1. NdEr3S6 [P21/m], Mg atom occupying an Er lattice site, site 2e at 0.16 0.25 0.59: hybrid DFT (HSE06) (remark: 4f levels left out) (+/-) thermodynamic transition level above the valence band edge 0.25 eV, (+/-) thermodynamic transition level below the conduction band edge 1.55 eV
2. Mg8Ni [I4/mmm]: DFT (r2SCAN) electronic density of states at the Fermi level N(EF) 0.35 per eV per atom
3. β-W(100)/SiC(100) (F-43m) contact: r2SCAN+rVV10 with HSE06 band edges (remark: this method failed a lab check: a barrier's change between two metals on one substrate) barrier height ΦBn 0.461 eV, barrier height ΦBp 1.76 eV [measured: W on SiC: Schottky barrier for electrons 0.79 eV (n-type, CVD W), Schottky barrier for holes 1.89 eV (p-type, CVD W)]
4. Y8MgS4 [I4/m]: r2SCAN+rVV10 unsigned quadrupole coupling constant (QCC) of S 1.12 MHz, highest S NQR frequency 0.563 MHz